DFT results

formula & symmetry & system & method & remark & result \\
\hline
Sr4Nb2O9 & P63/m & holes & r2SCAN + SOC & The holes are so heavy that they may hop rather than move in bands, which the calculation assumes & maximum power factor per unit relaxation time (PF/τ) at 300 K 12 ×10¹⁰ W/(m K² s); maximum power factor per unit relaxation time (PF/τ) at 600 K 12 ×10¹⁰ W/(m K² s); maximum power factor per unit relaxation time (PF/τ) at 900 K 12 ×10¹⁰ W/(m K² s) \\
amorphous Ti$_{19.5}$Nb$_{6.4}$Al$_{4.7}$La$_3$O$_{66.4}$ & - & - & r2SCAN+rVV10 & a learned potential made the glass & ρ 4.372 g/cm3; Young's modulus of elasticity 119.045 GPa; mean coordination of the cations 5.845; average distance between bonded atoms 2.019 Å; formation energy E$_f$ -3.252 eV/atom \\